Computed values

Q: What does derived from diffusion Monte Carlo on cohesion (with LDA's fixed nodes) and from the RPA on formation and cohesion (on r2SCAN's orbitals) give for SeS7 (space group P1, triclinic)?
A: The RPA underestimate of E_coh is 0.15 eV atom⁻¹.